DFT results

crystal, space group, functional, remark, result
"Zn–Ge–O glass (36.4 at.% Zn, 9.1 at.% Ge and 54.5 at.% O)", -, r2SCAN+rVV10, a learned potential made the glass, harmonic specific heat at 500 K 0.575 J g⁻¹ K⁻¹; harmonic specific heat at 600 K 0.593 J g⁻¹ K⁻¹
InGeSe, R-3m, r2SCAN, -, bulk modulus K 25 GPa
Ga2AsSb(001)–GdSi interface, -, r2SCAN with HSE06 band edges, this method failed a lab check: a barrier's change between two contacts on one III–V crystal; this method failed a lab check: a barrier's change between two nitrides or other such compounds on Si or Ge; 4f levels left out, n-SBH 0.06 eV; p-SBH 0.35 eV
Cu2MnWTe5, P3, HSE06, -, calculated band gap 0.00 eV